Compound; Space group; Theory; Result
NaCl-type TiB; -; optB88-vdW; "unit cell volume (8 atoms) 93.29 Å³; volume per atom 11.66 Å³"
SrAl2; I41/amd; r2SCAN; cell volume V (Z = 4) 331.0 Å³
SnC14Si; R3m; PBEsol; "cell volume (hexagonal axes) 352.6 Å³; number of formula units Z 3"
AlGaBa; P4/nmm; HSE06; "unit-cell volume 168.7 Å³; number of atoms in the cell 6; volume per atom 28.12 Å³"
YTaO4; P-4m2; MACE-MPA-0 (machine-learned potential); unit cell volume (Z = 1) 70.06 Å³
Pb7S2Se5; R-3m; PBEsol; "unit cell volume (hexagonal axes, Z = 3) 1183 Å³; volume per atom 28.18 Å³"
MgHg2S3; Cc; r2SCAN; volume of the conventional unit cell (24 atoms) 595.5 Å³
Al4SrBa; F-43m; PBE; "volume of the unit cell 592.8 Å³; number of formula units Z 4"
Al3SbAs2; P3m1; PBE; "volume of the conventional unit cell 154.2 Å³; number of atoms in the cell 6"
BaSnS3; Pnma; r2SCAN+rVV10; cell volume V (20 atoms) 488.6 Å³
Co2NiCaO6; R-3; r2SCAN+rVV10; cell volume (hexagonal axes, 30 atoms) 330.6 Å³
Ni3Rh4Pt; Pmm2; SevenNet-0 (machine-learned potential); unit cell volume (8 atoms) 107.0 Å³
infinite-layer NiLaO2; -; MACE-MPA-0 (machine-learned potential); "volume of the conventional unit cell 53.38 Å³; number of atoms in the cell 4"
Ir2Ni2Co3; C2/m; r2SCAN; "unit cell volume 167.2 Å³; number of formula units Z 2; volume per atom 11.94 Å³"
ZrAlSe; P4/nmm; optPBE-vdW; "cell volume 121.4 Å³; number of formula units Z 2; volume per atom 20.24 Å³"
CaSn2P2; R-3m; r2SCAN; "unit cell volume (hexagonal axes) 369.6 Å³; number of formula units Z 3; volume per atom 24.64 Å³"